First-principles data

crystal	space group	measured	theory	result
AuGaSe2	P42/m, tetragonal	-	r2SCAN	lowest zone-centre optic mode frequency (negative when imaginary) 43.12 cm⁻¹; mean linear expansion coefficient α at 300 K 0.878 ppm/°C; CTE perpendicular to c at 300 K -0.797 ppm/°C; CTE ∥ c at 300 K 4.228 ppm/°C; thermodynamic Grüneisen parameter γ_th at 300 K 0.016; isobaric heat capacity C_p at T = 300 K 94.92 J/(mol K)
half-Heusler NbIrSn	-	-	PET-OMAD-S (machine-learned potential)	lowest zone-centre optic mode frequency (negative when imaginary) 190.1 cm⁻¹; mean linear expansion coefficient α at 300 K 7.157 ppm/°C; thermodynamic Grüneisen parameter γ_th at 300 K 1.939; isobaric heat capacity C_p at T = 300 K 71.73 J/(mol K); entropy at 298.15 K 101.61 J/(mol K)
HfPtSi	F-43m, cubic	-	PET-OMAD-S (machine-learned potential)	lowest zone-centre optic mode frequency (negative when imaginary) 180.9 cm⁻¹; mean linear expansion coefficient α at 300 K 7.495 ppm/°C; thermodynamic Grüneisen parameter γ_th at 300 K 1.750; isobaric heat capacity C_p at T = 300 K 70.08 J/(mol K); entropy at 298.15 K 95.73 J/(mol K)
InAlO3	R-3, rhombohedral	-	r2SCAN	lowest zone-centre optic mode frequency (negative when imaginary) 149.1 cm⁻¹; mean linear expansion coefficient α at 300 K 5.753 ppm/°C; thermodynamic Grüneisen parameter γ_th at 300 K 1.278; isobaric heat capacity C_p at T = 300 K 90.50 J/(mol K); entropy at 298.15 K 76.90 J/(mol K)
Sr2ScAlO6	Fm-3m	-	r2SCAN	lowest zone-centre optic mode frequency (negative when imaginary) 113.5 cm⁻¹; mean linear expansion coefficient α at 300 K 9.174 ppm/°C; thermodynamic Grüneisen parameter γ_th at 300 K 1.483; isobaric heat capacity C_p at T = 300 K 210.0 J/(mol K); entropy at 298.15 K 222.7 J/(mol K)
MgMoIr2	P4/mmm, tetragonal	-	PBEsol	lowest zone-centre optic mode frequency (negative when imaginary) 109.8 cm⁻¹; mean linear expansion coefficient α at 300 K 8.554 ppm/°C; thermodynamic Grüneisen parameter γ_th at 300 K 2.006; isobaric heat capacity C_p at T = 300 K 95.56 J/(mol K); entropy at 298.15 K 125.64 J/(mol K)
In4C2SSe	I-4	-	PBEsol	lowest zone-centre optic mode frequency (negative when imaginary) 64.87 cm⁻¹; mean linear expansion coefficient α at 300 K 5.417 ppm/°C; thermodynamic Grüneisen parameter γ_th at 300 K 0.795; isobaric heat capacity C_p at T = 300 K 171.52 J/(mol K); entropy at 298.15 K 241.68 J/(mol K)
LiZnSb	F-43m	-	PBEsol	lowest zone-centre optic mode frequency (negative when imaginary) 153.6 cm⁻¹; mean linear expansion coefficient α at 300 K 16.91 ppm/°C; thermodynamic Grüneisen parameter γ_th at 300 K 1.310; isobaric heat capacity C_p at T = 300 K 70.95 J/(mol K); entropy at 298.15 K 104.70 J/(mol K)
Os2B3	P63/mmc	-	PBEsol	lowest zone-centre optic mode frequency (negative when imaginary) 92.82 cm⁻¹; mean linear expansion coefficient α at 300 K 4.218 ppm/°C; CTE perpendicular to c at 300 K 4.837 ppm/°C; CTE ∥ c at 300 K 2.979 ppm/°C; thermodynamic Grüneisen parameter γ_th at 300 K 1.534; isobaric heat capacity C_p at T = 300 K 84.50 J/(mol K)
Hf3ZrC4	Pmmm, orthorhombic	-	r2SCAN	lowest zone-centre optic mode frequency (negative when imaginary) 126.1 cm⁻¹; mean linear expansion coefficient α at 300 K 5.532 ppm/°C; thermodynamic Grüneisen parameter γ_th at 300 K 1.648; isobaric heat capacity C_p at T = 300 K 152.16 J/(mol K); entropy at 298.15 K 152.32 J/(mol K)
CrVO4-type aluminum orthophosphate (AlPO4)	-	AlPO4 (berlinite, P3121): heat capacity = 93.18 J/(mol K) (298.15 K); AlPO4 (high cristobalite, cubic, F-43m): linear thermal expansion coefficient = 1.93 10⁻⁶/K (above transition at 202 C, high-temperature XRD); AlPO4 (phase not stated): standard entropy = 90.8 J/(mol K) (single crystal, 298 K); AlPO4 (α-quartz type, P3121): Grüneisen parameter = 0.608 (298 K, ultrasonic pulse)	PET-OMAD-S (machine-learned potential)	lowest zone-centre optic mode frequency (negative when imaginary) 218.8 cm⁻¹; mean linear expansion coefficient α at 300 K 10.63 ppm/°C; thermodynamic Grüneisen parameter γ_th at 300 K 1.346; isobaric heat capacity C_p at T = 300 K 93.30 J/(mol K); entropy at 298.15 K 69.96 J/(mol K)
Cu3TaSe2Te2	Cmm2, orthorhombic	-	PBEsol	lowest zone-centre optic mode frequency (negative when imaginary) 64.46 cm⁻¹; mean linear expansion coefficient α at 300 K 11.90 ppm/°C; thermodynamic Grüneisen parameter γ_th at 300 K 0.811; isobaric heat capacity C_p at T = 300 K 192.16 J/(mol K); entropy at 298.15 K 303.92 J/(mol K)
scheelite-type YVO4	I41/a	YVO4 (I41/amd): linear thermal expansion coefficient = 7.3 10⁻⁶/K, heat capacity = 104 J/(mol K) (single crystal, 300 K)	PBEsol	lowest zone-centre optic mode frequency (negative when imaginary) 148.7 cm⁻¹; mean linear expansion coefficient α at 300 K 6.511 ppm/°C; thermodynamic Grüneisen parameter γ_th at 300 K 1.127; isobaric heat capacity C_p at T = 300 K 112.26 J/(mol K); entropy at 298.15 K 109.38 J/(mol K)
double perovskite Ba2ScSbO6	-	-	PBEsol	lowest zone-centre optic mode frequency (negative when imaginary) 102.0 cm⁻¹; mean linear expansion coefficient α at 300 K 8.578 ppm/°C; thermodynamic Grüneisen parameter γ_th at 300 K 1.602; isobaric heat capacity C_p at T = 300 K 205.8 J/(mol K); entropy at 298.15 K 228.8 J/(mol K)
BaCaSe2	R-3m	-	PBEsol	lowest zone-centre optic mode frequency (negative when imaginary) 95.01 cm⁻¹; mean linear expansion coefficient α at 300 K 14.40 ppm/°C; CTE perpendicular to c at 300 K 14.73 ppm/°C; CTE ∥ c at 300 K 13.73 ppm/°C; thermodynamic Grüneisen parameter γ_th at 300 K 1.462; isobaric heat capacity C_p at T = 300 K 98.60 J/(mol K)
TiAuGa	F-43m	-	PET-OMAD-S (machine-learned potential)	lowest zone-centre optic mode frequency (negative when imaginary) 185.9 cm⁻¹; mean linear expansion coefficient α at 300 K 8.485 ppm/°C; thermodynamic Grüneisen parameter γ_th at 300 K 1.491; isobaric heat capacity C_p at T = 300 K 71.01 J/(mol K); entropy at 298.15 K 98.52 J/(mol K)
CaMgPb	Pnma, orthorhombic	-	PBEsol	lowest zone-centre optic mode frequency (negative when imaginary) 47.01 cm⁻¹; mean linear expansion coefficient α at 300 K 17.86 ppm/°C; thermodynamic Grüneisen parameter γ_th at 300 K 1.456; isobaric heat capacity C_p at T = 300 K 73.86 J/(mol K); entropy at 298.15 K 118.74 J/(mol K)
In2AlSb3	I-4m2, tetragonal	-	PET-OMAD-S (machine-learned potential)	lowest zone-centre optic mode frequency (negative when imaginary) 45.35 cm⁻¹; mean linear expansion coefficient α at 300 K 5.920 ppm/°C; thermodynamic Grüneisen parameter γ_th at 300 K 0.663; isobaric heat capacity C_p at T = 300 K 143.04 J/(mol K); entropy at 298.15 K 243.18 J/(mol K)
CrVO4-type indium(III) phosphate (InPO4)	-	-	PET-OMAD-S (machine-learned potential)	lowest zone-centre optic mode frequency (negative when imaginary) 84.85 cm⁻¹; mean linear expansion coefficient α at 300 K 7.311 ppm/°C; thermodynamic Grüneisen parameter γ_th at 300 K 0.816; isobaric heat capacity C_p at T = 300 K 101.94 J/(mol K); entropy at 298.15 K 103.62 J/(mol K)
RhPtIrAl3	P4mm, tetragonal	-	PET-OMAD-S (machine-learned potential)	lowest zone-centre optic mode frequency (negative when imaginary) 65.31 cm⁻¹; mean linear expansion coefficient α at 300 K 10.36 ppm/°C; thermodynamic Grüneisen parameter γ_th at 300 K 2.226; isobaric heat capacity C_p at T = 300 K 138.72 J/(mol K); entropy at 298.15 K 179.82 J/(mol K)
hexagonal close-packed potassium metal (K)	-	K (Im-3m): linear thermal expansion coefficient = 84 10⁻⁶/K (mean, mostly over 0-100 C), Grüneisen parameter = 1.34 (298 K, from thermal expansion data), heat capacity = 29.4 J/(mol K) (at STP); K (bcc, Im-3m): linear thermal expansion coefficient = 83 10⁻⁶/K (293 K), linear thermal expansion coefficient = 82.8 10⁻⁶/K (293 K)	r2SCAN	lowest zone-centre optic mode frequency (negative when imaginary) 29.47 cm⁻¹; mean linear expansion coefficient α at 300 K 51.41 ppm/°C; CTE perpendicular to c at 300 K 42.75 ppm/°C; CTE ∥ c at 300 K 68.75 ppm/°C; thermodynamic Grüneisen parameter γ_th at 300 K 0.983; isobaric heat capacity C_p at T = 300 K 26.47 J/(mol K)
CsO3I	R3m, rhombohedral	-	PBEsol	lowest zone-centre optic mode frequency (negative when imaginary) 81.04 cm⁻¹; mean linear expansion coefficient α at 300 K 41.46 ppm/°C; CTE perpendicular to c at 300 K 40.18 ppm/°C; CTE ∥ c at 300 K 44.01 ppm/°C; thermodynamic Grüneisen parameter γ_th at 300 K 1.655; isobaric heat capacity C_p at T = 300 K 110.35 J/(mol K)
AgAl3As2Te2	P-4m2, tetragonal	-	r2SCAN	lowest zone-centre optic mode frequency (negative when imaginary) 33.93 cm⁻¹; mean linear expansion coefficient α at 300 K 5.880 ppm/°C; thermodynamic Grüneisen parameter γ_th at 300 K 0.741; isobaric heat capacity C_p at T = 300 K 183.52 J/(mol K); entropy at 298.15 K 272.96 J/(mol K)
delta1-molybdenum mononitride (MoN)	-	-	PET-OMAD-S (machine-learned potential)	lowest zone-centre optic mode frequency (negative when imaginary) 479.4 cm⁻¹; mean linear expansion coefficient α at 300 K 6.784 ppm/°C; CTE perpendicular to c at 300 K 9.934 ppm/°C; CTE ∥ c at 300 K 0.485 ppm/°C; thermodynamic Grüneisen parameter γ_th at 300 K 1.966; isobaric heat capacity C_p at T = 300 K 40.36 J/(mol K)